Computed values

Task: estimate the HSE06 result for NH4Li(NH3)4PNH2S3·NH3 (P-1).
Answer: theoretical band gap 4.48 eV

Q: What does HISS give for Ga2Al2N2AsSb (Pmm2)?
A: The theoretical band gap is 0.00 eV.

Q: What does HSE06 give for MoAmEu2O6 (P-1)?
A: The theoretical band gap is 0.00 eV.

Q: What does r²SCAN give for Al17Mo4 (C2/c)?
A: The theoretical band gap is 0.00 eV.

Task: estimate the rev-vdW-DF2 result for Pd4V5Ta (Cmmm).
Answer: theoretical band gap 0.00 eV

Q: What does r2SCAN+U+rVV10 give for Tl2HgVCl6 (I4/m)?
A: The theoretical band gap is 1.02 eV.

Task: estimate the r²SCAN result for Rh4YGe2 (Pnma).
Answer: theoretical band gap 0.00 eV

Q: What does DD-r2SCANH give for AlAuSSe (I212121) (in the AgAlSSe lattice)?
A: The theoretical band gap is 1.88 eV.

Q: What does HSE06 give for BaCa2MnSe4 (Cmcm)?
A: The theoretical band gap is 2.54 eV.

Task: estimate the HSE06 result for ordered Sn0.5Ge0.5O2 (I-4m2) (under biaxial strain of -2.4% in the (001) plane).
Answer: theoretical band gap 3.26 eV

Task: estimate the LDA result for Hf2PtSe3STe2 (Cm) (+3% biaxial strain in the (001) plane, other dimensions held).
Answer: theoretical band gap 0.17 eV

Q: What does r²SCAN give for CuNa2Se2 (Cmc21)?
A: The theoretical band gap is 0.00 eV.

Task: estimate the HSE06 result for NbFeNiO4F2 (Pm).
Answer: theoretical band gap 3.27 eV

Q: What does HSE06 give for a (001) film of TiCo (about 8 Å thick)?
A: The theoretical band gap is 0.00 eV.

Q: What does HSE06 give for Co2LaSiP (I4mm)?
A: The theoretical band gap is 0.00 eV.

Task: estimate the r²SCAN result for MoSc3N5 (P-1).
Answer: theoretical band gap 1.30 eV